First-principles data

Compound & Symmetry & Functional & Result \\
\hline
Ga$_{7}$MgBa$_{2}$ & P$\bar{4}$m2, No. 115 & r²SCAN & convex hull distance ΔE$_{hull}$ 0.0 meV per atom; cohesive energy (E$_{coh}$) 3.05 eV per atom; density of states at the Fermi level 0.27 per eV per atom; γ$_{band}$ 6.3 mJ/(mol K²); density 5.69 g/cm3 \\
HSeF & P1, No. 1 & r2SCAN+rVV10 & convex hull distance ΔE$_{hull}$ 88 meV per atom; cohesive energy (E$_{coh}$) 3.01 eV per atom; density of states at the Fermi level 0.003 per eV per atom; γ$_{band}$ 0.018 mJ/(mol K²); density 3.61 g/cm3 \\
InRhTm$_{4}$ & F$\bar{4}$3m, No. 216 & r²SCAN & convex hull distance ΔE$_{hull}$ 0.0 meV per atom; density of states at the Fermi level 0.39 per eV per atom; γ$_{band}$ 5.46 mJ/(mol K²); density 9.90 g/cm3 \\
Al$_{2}$Ag$_{3}$Sr & Cmcm, No. 63 & r²SCAN & convex hull distance ΔE$_{hull}$ 1 meV per atom; cohesive energy (E$_{coh}$) 3.21 eV per atom; density of states at the Fermi level 0.35 per eV per atom; γ$_{band}$ 4.98 mJ/(mol K²); density 6.01 g/cm3 \\
Mn$_{3}$Ti$_{3}$SiAs$_{2}$ & P$\bar{6}$2m, No. 189 & r²SCAN & convex hull distance ΔE$_{hull}$ 0.0 meV per atom; cohesive energy (E$_{coh}$) 4.55 eV per atom; density of states at the Fermi level 0.46 per eV per atom; γ$_{band}$ 9.81 mJ/(mol K²); density 6.11 g/cm3 \\
PtCaGe$_{3}$ & I4mm, No. 107 & r²SCAN & convex hull distance ΔE$_{hull}$ 38 meV per atom; cohesive energy (E$_{coh}$) 4.47 eV per atom; density of states at the Fermi level 0.28 per eV per atom; γ$_{band}$ 3.35 mJ/(mol K²); density 7.60 g/cm3; ΔH$_{f}$ (incl. SOC) -0.586 eV per atom \\
Ir$_{5}$Ce$_{2}$B$_{2}$ & R$\bar{3}$m, No. 166 & r²SCAN & convex hull distance ΔE$_{hull}$ 0.0 meV per atom; cohesive energy (E$_{coh}$) 7.03 eV per atom; density of states at the Fermi level 0.57 per eV per atom; γ$_{band}$ 12.06 mJ/(mol K²); density 15.32 g/cm3; ΔH$_{f}$ (incl. SOC) -0.803 eV per atom \\
VCr2B4 & Immm & r²SCAN & convex hull distance ΔE$_{hull}$ 4 meV per atom; cohesive energy (E$_{coh}$) 5.78 eV per atom; density of states at the Fermi level 0.60 per eV per atom; γ$_{band}$ 9.87 mJ/(mol K²); density 5.76 g/cm3 \\